Boltzmann equation in r²SCAN+rVV10, with As's mass set to 300 gives InAsSe in Pbam (temperature: 300, mass of: As, mass: 300.0) (remark: relaxed again to a volume 9% smaller than its try's) an average lattice thermal conductivity at 300 K (BTE, r2SCAN) with the atomic mass of one element changed of 2.93 W m-1 K-1, a phonon thermal conductivity κ_ph in the highest-κ direction at 300 K, from the Boltzmann equation with r2SCAN and a modified mass for one element of 7.18 W m-1 K-1, a lattice thermal conductivity along the least conductive direction at 300 K (BTE, r2SCAN, one element's atomic mass modified) of 0.61 W m-1 K-1, a lattice thermal conductivity anisotropy κ_max/κ_min at 300 K with one element's mass changed (BTE, r2SCAN) of 11.74, an isotopically pure average lattice thermal conductivity at 300 K (r2SCAN, BTE, one element's mass changed) of 2.96 W m-1 K-1 and a mean relative phonon linewidth at 300 K (BTE, r2SCAN, one element's mass changed) of 1.05 %.

Boltzmann equation in r²SCAN, with Sn's mass set to 72.6 gives RuSn in P2_13 (temperature: 300, grain: 50, mass of: Sn, mass: 72.6) an average lattice thermal conductivity at 300 K (BTE, r2SCAN) with the atomic mass of one element changed of 5.40 W m-1 K-1, a phonon thermal conductivity κ_ph in the highest-κ direction at 300 K, from the Boltzmann equation with r2SCAN and a modified mass for one element of 5.40 W m-1 K-1, a lattice thermal conductivity along the least conductive direction at 300 K (BTE, r2SCAN, one element's atomic mass modified) of 5.40 W m-1 K-1, a lattice thermal conductivity anisotropy κ_max/κ_min at 300 K with one element's mass changed (BTE, r2SCAN) of 1.00, an isotopically pure average lattice thermal conductivity at 300 K (r2SCAN, BTE, one element's mass changed) of 5.55 W m-1 K-1 and a mean relative phonon linewidth at 300 K (BTE, r2SCAN, one element's mass changed) of 1.02 %.

Boltzmann equation in r²SCAN+rVV10, with Li's mass set to 107.9 gives chalcopyrite lithium gallium telluride in I-42d (temperature: 300, mass of: Li, mass: 107.9) an average lattice thermal conductivity at 300 K (BTE, r2SCAN) with the atomic mass of one element changed of 2.67 W m-1 K-1, a phonon thermal conductivity κ_ph in the highest-κ direction at 300 K, from the Boltzmann equation with r2SCAN and a modified mass for one element of 3.03 W m-1 K-1, a lattice thermal conductivity along the least conductive direction at 300 K (BTE, r2SCAN, one element's atomic mass modified) of 2.49 W m-1 K-1, a lattice thermal conductivity anisotropy κ_max/κ_min at 300 K with one element's mass changed (BTE, r2SCAN) of 1.21, an isotopically pure average lattice thermal conductivity at 300 K (r2SCAN, BTE, one element's mass changed) of 2.73 W m-1 K-1 and a mean relative phonon linewidth at 300 K (BTE, r2SCAN, one element's mass changed) of 1.54 %.